RPBE run on cubic strontium titanium trioxide, neutral missing strontium atom, supercell size: 40 atoms (remark: doubtful) finished: net spin moment of the cell = 0.006 μB
r2SCAN, harmonic run on LiTl (Pm-3m), at: M finished: lowest optical phonon at Γ (negative if imaginary) by r2SCAN = 251 cm⁻¹, highest phonon at Γ without the LO shift by r2SCAN = 251 cm⁻¹, lowest phonon among the waves that double the cell (negative if imaginary) by r2SCAN = 33 cm⁻¹, most imaginary phonon (negative, or 0 if there is none) by r2SCAN = 0 cm⁻¹, top of the phonon spectrum by r2SCAN = 280 cm⁻¹, mean phonon frequency by r2SCAN = 151 cm⁻¹
WC run on HfPdSi (F-43m) finished: mean electron mass = 0.65 electron masses
PW91 run on AlP2 (#191) finished: density of states within about 0.2 eV of the Fermi level = 0.392 states/eV per atom, mean Fermi velocity = 11.73 10⁵ m/s
r2SCAN+rVV10 run on V2O5 (Cc) finished: bulk modulus = 42 GPa [observed: V2O5 (Pmmn): bulk modulus = 50 GPa]
r²SCAN run on Zn2Cu2NiCa (#38) finished: theoretical band gap = 0.00 eV
GGA-PBEsol run on CSi2 (P3m1) finished: density = 2.983 g/cm³, mean distance to the nearest neighbour = 1.961 Å, lattice constant a = 3.190 Å, lattice constant c = 8.610 Å, mean distance from the C site to its 4 nearest neighbours = 1.923 Å
GGA-PBE run on ZnHf4C3 (#166) finished: density = 11.68 g/cm³, cohesive energy = 7.05 eV/atom, states at Fermi level = 0.32 per eV per atom
PBEsol with the coupling to phonons run on NiAs-type scandium monotelluride finished: Sommerfeld coefficient γ = 5.17 mJ/(mol K²)
GGA-PBE run on silver chromium diselenide (#160), chlorine on the selenium site (6-fold site), 1/14 substitution finished: mean distance from the doped site to its 6 nearest neighbours = 2.985 Å, change in volume per atom = 1.262 %
r2SCAN+U run on Co3Sr3Te2O12 (#146) finished: density = 5.98 g/cm³, energy above competing phases = 59 meV/atom
r²SCAN run on LiAsTe2 (R-3m) finished: hole mass in the heaviest direction = 0.71 mₑ, holes' distance to the next band at their edge = 0.54 eV, electrons' least distance to the next band, among the states near their edge = 0.52 eV, holes' least distance to the next band, among the states near their edge = 0.32 eV, distance from the electrons' edge to the other spin's = 0.00 eV, distance from the holes' edge to the other spin's = 0.00 eV